formula, space group, case, method, remark, result, lab value
Fe2Zn, P-3m1, -, r2SCAN, -, Fe–Fe nearest-neighbor distance 2.46 Å; Zn–Zn nearest-neighbor distance 2.49 Å, -
HfP2S6, Fdd2, "O on S's site, site 16b at 0.01 0.27 0.33, in the growth that favours it most", r2SCAN+rVV10 with HSE06 band edges, -, formation energy with the Fermi level at midgap 0.29 eV, -
a-AlNdO3 on top of GaN, -, -, r2SCAN with hybrid band edges, a learned potential made the glass; this method failed a lab check: barrier for electrons; 4f levels left out, band offset CBM(AlNdO3) − CBM(GaN) 2.08 eV, -
monoclinic KCu3O2(AsO4)2, C2/m, -, r2SCAN, -, average QTAIM charge of K 0.90 e; average QTAIM charge of Cu 1.36 e; average QTAIM charge of As 2.76 e; average QTAIM charge of O -1.05 e, -
orthorhombic Ba2MgAs2, Cmc2_1, -, DD-r2SCANH, -, calculated E_g 1.78 eV, -
monoclinic LaEuGe2O7, C2, -, r2SCAN shifted to the HSE06 gap, -, "direct absorption onset at α = 1 μm⁻¹ 3.81 eV; calculated absorption onset relative to the band gap 0.06 eV; direct absorption onset at α = 10 μm⁻¹ 3.85 eV; direct absorption coefficient at 589 nm 0.00 per μm; ideal solar cell efficiency η (thickness L = 0.5 μm, direct absorption) 0.2 %", -
hexagonal Y3FeIn2Al3, P-62m, -, r2SCAN, -, Y 4d contribution to N(E_F) in states per eV per Y atom 0.37; Fe 3d contribution to N(E_F) in states per eV per Fe atom 0.42; In 5s contribution to N(E_F) in states per eV per In atom 0.008; In 5p contribution to N(E_F) in states per eV per In atom 0.17; Al 3p contribution to N(E_F) in states per eV per Al atom 0.13, -
monoclinic ScPaTe4, P2/m, -, r2SCAN+rVV10 shifted to the HSE06 gap, -, index of refraction at 4° to the a-axis for a wavelength of 589 nm 3.50; b-axis refractive index at 589 nm 4.34; refractive index at 589 nm nearly normal to the ab plane 4.39, -
hexagonal Be (beryllium), P6_3/mmc, -, LAK, -, c33 404 GPa; c44 181 GPa; c66 154 GPa, "C33 = 336.4 GPa (hcp, single crystal, 298 K), C44 = 154.9 GPa (hcp, single crystal, 298 K, adiabatic), C66 = 136 GPa (single crystal)"
hcp Hf, P63/mmc, dilute Nb solute, r2SCAN, it replaces Hf, E_sol relative to the pure solute element 0.59 eV; solution energy at the solubility limit 0.59 eV; change in volume on solute incorporation -4.1 Å³ per solute atom, -
Ba3SrGe2, Ibam, -, r2SCAN, -, C44 6.2 GPa; C55 19.4 GPa; C66 10.1 GPa, -
MgI2/MoSSe heterobilayer, -, -, r2SCAN+rVV10 with HSE06 band edges, this method failed a lab check: barrier for holes, band offset VBM(MoSSe) − VBM(MgI2) 1.19 eV, -
orthorhombic ordered Cd0.5Zn0.5O(100), Pna2_1, film thickness 5.9 Å, r2SCAN+rVV10, -, surface ionization energy 5.74 eV, -
triclinic MnAlW2O8, P-1, -, r2SCAN+U shifted to the HSE06 gap, -, "calculated absorption onset relative to the band gap 0.30 eV; direct absorption onset at α = 10 μm⁻¹ 2.22 eV; direct absorption coefficient at 589 nm 8.2 per μm; ideal solar cell efficiency η (thickness L = 0.5 μm, direct absorption) 24.3 %", -
tetragonal LaRu2SiGeN, I4mm, -, LDA, -, D(E) averaged from about 0.4 eV below to about 0.4 eV above E_F 0.452 states/eV per atom, -
YbNiGe, Pnma, -, r2SCAN, -, average imaginary part of the interband relative permittivity (800–2500 nm) 33, -
orthorhombic Cr2FeC, Pnma, -, r2SCAN, -, DOS at E_F 0.57 per eV per atom, -
monoclinic La3PTe2, C2/m, -, r2SCAN+rVV10, -, La 5d contribution to N(E_F) in states per eV per La atom 0.73; La 4f contribution to N(E_F) in states per eV per La atom 0.11; P 3p contribution to N(E_F) in states per eV per P atom 0.047; Te 5s contribution to N(E_F) in states per eV per Te atom 0.003; Te 5p contribution to N(E_F) in states per eV per Te atom 0.066, -
monoclinic TiSn3S4Se4, Pm, -, r2SCAN+rVV10, -, average volume per atom 24.1 Å3/atom, -
Al3NPAs, Imm2, at 10 GPa, PBEsol, -, "lowest ω_opt(Γ) (< 0 if imaginary) 76.52 1/cm; mean phonon thermal conductivity κ_ph at a temperature of 300 K 15.37 W/(m·K); κ_l,avg (300 K, no isotope scattering) 15.37 W/(m·K)", -
Pd(111)/Hf-terminated SrHfO3(010) interface, -, -, r2SCAN+rVV10 with HSE06 band edges, -, barrier height Φ_Bn 3.12 eV, -
monoclinic Ta5W11, Pm, -, r2SCAN, -, (ρλ)_max (worst transport axis) 11.1 ×10⁻¹⁶ Ω m², -
tetragonal Zr2IrIn, P4/mmm, -, r2SCAN, -, unscreened free-electron (Drude) plasma energy 3.55 eV; minimum unscreened ħω_p over polarizations 2.29 eV; lowest plasmon energy 13.70 eV; solar energy absorption of an opaque layer 45 %; T_lum (film thickness 10 nm) 22 %; spectral extent of optical hyperbolicity 0.00 eV, -
rhombohedral Sb2S2Te, R3m, "nanosheet, 3 layers thick", vdW-DF3-opt2, -, energy of cleavage 0.49 J m⁻², -
triclinic SrSc2(SeO3)4, P-1, "O vacancy (VO), 2i position, fractional coordinates 0.15, 0.65, 0.9", HSE06, -, transition level ε(+2/+1) measured from the VBM 2.03 eV; transition level ε(+2/+1) measured down from the CBM 3.60 eV; transition level ε(+1/0) measured from the VBM 2.54 eV; transition level ε(+1/0) measured down from the CBM 3.09 eV, -
tetragonal Ra3InS4Cl, I4/mcm, -, r2SCAN+rVV10, -, principal EFG component V_zz at the In site -4.22 ×10²¹ V/m²; In-site field-gradient asymmetry parameter 0.00; magnitude of e²qQ/h at the In site 78.9 MHz; highest In NQR frequency 13.1 MHz; principal EFG component V_zz at the S site 7.68 ×10²¹ V/m²; S-site field-gradient asymmetry parameter 0.21, -
monoclinic La4GeSbS2, P2/m, -, r2SCAN+rVV10, -, average imaginary part of the interband relative permittivity (800–2500 nm) 5.6, -
WRuIrRh, Pmmm, -, HSE06, -, formation energy per atom -0.32 eV per atom, -
amorphous Hf2Si2N2O5, -, "Zr dopant on a Hf site (ZrHf), mean of the individual site values", HSE06, this method missed its lab check in oxides; a learned potential made the glass, "vertical defect level above E_v, charge state -1 to 0 2.83 eV; unrelaxed charge transition level, energy below E_CBM, -1 → 0 in the -1 geometry 1.60 eV", -
monoclinic Tl3Ca2USe6, C2/m, -, HSE06, -, calculated direct gap E_g^dir 1.80 eV, -
"Fm-3m Co2MnSi(110) on Fm-3m KH(100), fit 2", -, -, r2SCAN+rVV10 with HSE06 band edges, this method failed a lab check: a barrier's change between two metals on one substrate, barrier height Φ_Bn 2.51 eV; barrier height Φ_Bp 1.99 eV, -
orthorhombic PaNbO5, P222_1, -, r2SCAN, -, average QTAIM charge of Pa 3.05 e; average QTAIM charge of Nb 2.85 e; average QTAIM charge of O -1.18 e, -